Computed values

According to optB86b-vdW, PPt3Y (space group P4mm, no. 99) has a unit cell volume of 86.98 Å³ and a number of atoms in the cell of 5.